[DFT-r2SCAN] SrMo2O4 (P4/mmm): unit cell volume (21 atoms) = 259.1 Å³